Calculated properties

PdPt3Ga4 (space group R3, No. 146)
functional: DFT (r2SCAN)
states at the Fermi level per eV per atom of its element (Pd 4d): 0.14
states at the Fermi level per eV per atom of its element (Pt 5d): 0.18
states at the Fermi level per eV per atom of its element (Ga 4s): 0.047
states at the Fermi level per eV per atom of its element (Ga 4p): 0.17